DFT results

- ordered Ba0.5Sr0.5AuSb [P-3m1]: r²SCAN+rVV10 states at the Fermi level 0.031 per eV per atom
- Mn-Fe-Ga compound Mn4Fe2Ga3 [P-3m1], (11-20) face: r2SCAN surface energy 1.5 J/m2
- Cs2RbScF6 [Fm-3m], (110) surface, 9.9 Å film: HISS+SOC computed band gap 8.1 eV
- Dy-Cu-Ga compound Dy2Cu12Ga5 [R-3m]: r2SCAN mean Bader basin volume (Dy) 16.3 Å³, mean Bader basin volume (Cu) 13.8 Å³, mean Bader basin volume (Ga) 14.2 Å³
- Rh2Mo2Ti2C2N [P6_3mc]: r2SCAN volume 12 Å³/atom
- La-Pd-Pt-Zn compound La2PdPt3Zn4 [P-4m2]: r2SCAN formation energy -0.8 eV/atom
- Sn3WP6O24 [R3], temperature: 300 K: r2SCAN lattice thermal conductivity within one 100 nm grain (a) 1.1 W/(m K), lattice thermal conductivity within one 100 nm grain (b) 1.1 W/(m K)
- ZrTa2C3 (zirconium tantalum carbide) [Immm]: r2SCAN net magnetic moment 0.0 μB/atom
- Sr2Nb2O7 [Cmc21], electrons: r²SCAN+SOC Seebeck coefficient at 600 K (doping 1e+18 per cm³) -643 μV/K, Seebeck coefficient at 600 K (doping 1e+19 per cm³) -445 μV/K, Seebeck coefficient at 600 K (doping 1e+20 per cm³) -254 μV/K, Seebeck coefficient at 600 K (doping 1e+21 per cm³) -110 μV/K
- RbKAuBi [P21/m]: BEEF-vdW (remark: without LO-TO splitting) highest zone-center phonon frequency 132 cm-1
- Sc4Nb2In3N3 (scandium niobium indium nitride) [C2/c]: r2SCAN mean Bader basin volume (Sc) 10.6 Å³, mean Bader basin volume (Nb) 16.3 Å³, mean Bader basin volume (In) 27.9 Å³, mean Bader basin volume (N) 12.8 Å³
- K2NiF4-type dicalcium silicate, ε_biax = +2% in the (100) plane: r²SCAN+D4 lowest optical phonon at the zone centre (negative if imaginary) 193.2 cm⁻¹, mean electronic relative permittivity 3.497, long-wavelength refractive index (mean over directions) 1.870; vs expt.: unstrained Ca2SiO4 (larnite): refractive index 1.715 (at 589 nm, single tabulated value)
- HgCu2GeSe2S2 [C2], chromium on the copper site (CrCu), Δμ at the growth limit of lowest defect ΔHf: r²SCAN with HSE06 band edges (remark: further charges may be stable) formation energy with Fermi level at valence band top (charge +3) 1.70 eV, formation energy with Fermi level at valence band top (charge +1) 0.88 eV
- ZrO2 [Pca21], interstitial Ru: HSE06 (remark: further charges may be stable) transition level above valence band (0/-2) 4.62 eV, transition level below conduction band (0/-2) 0.89 eV
- Na2Cu2SnS4 (sodium copper tin sulfide) [C2/m]: r2SCAN states at Fermi level with spin-orbit coupling 0.03 per eV per atom
- CaGa [Pnma]: r2SCAN density of states within about 0.2 eV of the Fermi level 0.570 states/eV per atom, shear modulus (Hill average) 28.05 GPa, Young's modulus (Hill average) 68.62 GPa, Poisson's ratio (Hill average) 0.223, longitudinal speed of sound in a polycrystal 4.764 km/s, transverse speed of sound in a polycrystal 2.844 km/s